{"formula": "Nd4InSbS9", "sg": "P43212", "case": "on the r2SCAN structure", "lab value": "Nd4InSbS9 (tetragonal): band gap = 2.12 eV", "xc": "r2SCANh", "remark": "4f levels left out", "calculated VBM–CBM gap [eV]": 3.18}
{"formula": "Zr3AlN", "sg": "Cmcm", "case": "+1.6% biaxial strain in the (010) plane", "xc": "HSEsol", "calculated VBM–CBM gap [eV]": 0.00}
{"formula": "ordered Mg0.5Hg0.5S", "sg": "#8", "case": "+2% biaxial strain in the (001) plane", "xc": "HSE06 hybrid DFT", "calculated VBM–CBM gap [eV]": 2.04}
{"formula": "CoKO2", "sg": "#122", "xc": "HSE06 hybrid DFT", "calculated VBM–CBM gap [eV]": 2.81}
{"formula": "Ba2Ag2TeSe2", "sg": "C2/m", "xc": "HSE06 hybrid DFT", "calculated VBM–CBM gap [eV]": 1.71}
{"formula": "Eu5(PO4)3Cl", "sg": "P63/m", "xc": "HSE06 hybrid DFT", "calculated VBM–CBM gap [eV]": 2.97}
{"formula": "lead(II) zirconate (PbZrO3)", "sg": "#148", "case": "+1.5% uniaxial strain along [0001]", "xc": "HSE06 hybrid DFT", "remark": "doubtful: it relaxed to a cell whose proportions differ from the given one's by over 8%", "calculated VBM–CBM gap [eV]": 4.05}
{"formula": "Ti2VSi3", "sg": "Amm2", "case": "-0.8% biaxial strain in the (100) plane", "xc": "r2SCAN meta-GGA", "calculated VBM–CBM gap [eV]": 0.00}
{"formula": "SnGa4Sb2Se", "sg": "#121", "xc": "r2SCAN+rVV10", "calculated VBM–CBM gap [eV]": 0.32}
{"formula": "BeSnSb2", "sg": "I-42d", "xc": "HSEsol", "calculated VBM–CBM gap [eV]": 0.51}
{"formula": "C15H9BrClF4IO3", "sg": "#2", "xc": "r2SCAN+rVV10", "calculated VBM–CBM gap [eV]": 2.86}
{"formula": "TiZr2Zn", "sg": "#123", "xc": "HSE06 hybrid DFT", "calculated VBM–CBM gap [eV]": 0.00}
{"formula": "WTlF6", "sg": "#2", "xc": "r2SCAN+U", "calculated VBM–CBM gap [eV]": 2.00}
{"formula": "ordered AlP0.6As0.4", "sg": "#44", "xc": "M06-HF", "calculated VBM–CBM gap [eV]": 5.90}
{"formula": "RaSr2As2", "sg": "P-3m1", "xc": "HSE06 hybrid DFT", "calculated VBM–CBM gap [eV]": 1.97}
{"formula": "TiPb4O6", "sg": "#9", "xc": "HSE06 hybrid DFT", "calculated VBM–CBM gap [eV]": 3.31}
{"formula": "In2Ca3Sb4", "sg": "#58", "xc": "HSE06 hybrid DFT", "calculated VBM–CBM gap [eV]": 0.42}
{"formula": "UHg3Ag2S6", "sg": "#12", "xc": "HSE06 hybrid DFT", "calculated VBM–CBM gap [eV]": 1.20}
{"formula": "KrF3", "sg": "#14", "xc": "HSE06+D3", "calculated VBM–CBM gap [eV]": 4.72}
{"formula": "Sr2Na3SbO6", "sg": "#12", "xc": "HSE06 hybrid DFT", "calculated VBM–CBM gap [eV]": 4.02}
{"formula": "Sc3SiSe2", "sg": "C2/m", "case": "C2/m order", "xc": "mTASK", "calculated VBM–CBM gap [eV]": 0.00}
{"formula": "sulphuric acid (H2SO4)", "sg": "#15", "xc": "DD-r2SCANH", "calculated VBM–CBM gap [eV]": 11.34}
{"formula": "Rb4NpO5", "sg": "I4", "xc": "r2SCAN+U", "calculated VBM–CBM gap [eV]": 2.48}
{"formula": "RbCeHgTe3", "sg": "Cmcm", "xc": "r2SCAN+rVV10", "calculated VBM–CBM gap [eV]": 0.80}